PBEsol+DMFT gives NiLuC₂ (P4/nmm, No. 129) a largest paramagnetic-state d-shell local moment at long times of 0.060 μB, a largest instantaneous d-shell magnetic moment of 1.041 μB and a m*/m_band of 1.172.
PBEsol+DMFT predicts that Mn₄HfP₂ (P4₂/mnm, No. 136) has a largest paramagnetic-state d-shell local moment at long times of 0.459 μB, a largest instantaneous d-shell magnetic moment of 1.997 μB and a m*/m_band of 1.552.
PBEsol+DMFT gives Co₈MoW₂Nb (P4̄m2, No. 115) a largest paramagnetic-state d-shell local moment at long times of 0.359 μB and a largest instantaneous d-shell magnetic moment of 1.793 μB.
PBEsol+DMFT predicts that an Al-for-Ni substitution in SnNiMn (F4̄3m, No. 216) (1 in 8) has a largest paramagnetic-state d-shell local moment at long times of 3.554 μB and a largest instantaneous d-shell magnetic moment of 3.705 μB.
PBEsol+DMFT predicts that τ-MnAl (P4/mmm) (+1% uniaxial strain along [100]) has a largest paramagnetic-state d-shell local moment at long times of 2.517 μB and a largest instantaneous d-shell magnetic moment of 2.936 μB.
PBEsol+DMFT gives L10 PtCo a largest paramagnetic-state d-shell local moment at long times of 1.240 μB and a largest instantaneous d-shell magnetic moment of 1.786 μB.
PBEsol+DMFT predicts that a Ti-for-Ta substitution in Nb₂Ta₂SrO₆ (P4/mmm, No. 123) (1 in 6) has a largest paramagnetic-state d-shell local moment at long times of 0.167 μB and a largest instantaneous d-shell magnetic moment of 1.544 μB.
PBEsol+DMFT predicts that Al₂MnB₂ (P4/mbm, No. 127) has a largest paramagnetic-state d-shell local moment at long times of 1.059 μB, a largest instantaneous d-shell magnetic moment of 2.099 μB and a m*/m_band of 2.106.
PBEsol+DMFT gives Rh₃Mn₂Ge (P3̄m1, No. 164) (at 6 GPa) a largest paramagnetic-state d-shell local moment at long times of 3.872 μB and a largest instantaneous d-shell magnetic moment of 3.984 μB.
PBEsol+DMFT predicts that PtCoW₂ (Pmmm, No. 47) (on the lattice of W2IrPt) has a largest paramagnetic-state d-shell local moment at long times of 0.459 μB, a largest instantaneous d-shell magnetic moment of 1.543 μB and a m*/m_band of 1.521.
PBEsol+DMFT gives Ru2ZnAl3 (Cmmm) (on the lattice of Ru2AuAl3) a largest paramagnetic-state d-shell local moment at long times of 0.089 μB, a largest instantaneous d-shell magnetic moment of 1.375 μB and a m*/m_band of 1.110.
PBEsol+DMFT predicts that Al₂Co₃Ti (P4/mmm, No. 123) has a largest paramagnetic-state d-shell local moment at long times of 0.280 μB, a largest instantaneous d-shell magnetic moment of 1.592 μB and a m*/m_band of 1.522.